Calculated properties

WC predicts that the potassium lanthanum tin sulfide KLaSn₂S₆ (P4/mmm) has a cell volume (Z = 1) of 252.2 Å³ and a volume per atom of 25.22 Å³.
DFT (r2SCAN) gives SnTe (P63/mmc) a unit cell volume of 131.8 Å³ and a number of atoms in the cell of 4.
PET-OMat-S (machine-learned potential) gives SmScSi (I4/mmm) a volume of the conventional unit cell (12 atoms) of 285.7 Å³.
DFT (LDA) gives intermetallic TmAu₂ (I4/mmm) a volume of the unit cell (6 atoms) of 113.2 Å³.
DFT (r2SCAN) predicts that Pm(SeO₃)F (P2₁/m) has a conventional cell volume of 217.6 Å³ and a number of formula units Z of 2.
HISS predicts that intermetallic Ti₄RhAu₇ (C2/m) has a unit cell volume of 409.0 Å³ and a number of formula units Z of 2.
SevenNet-0 (machine-learned potential) gives ordered Ge₀.₂₅Si₀.₇₅C (P3m1) a volume of the conventional unit cell (8 atoms) of 89.66 Å³.
hybrid DFT (HSE06) predicts that LaCdPO (R-3m) has a unit-cell volume (hexagonal axes) of 487.9 Å³ and a number of formula units Z of 6.